r2SCAN+U+rVV10 predicts that MnZnKCl₅ [C2/c, No. 15] has a net magnetic moment of 0.00 μB per formula unit.
MS-B86bl gives Sn₃Ru₂Fe [Imma, No. 74] (remark: another spin order may be lower) a total spin moment per formula unit of 3.12 μB.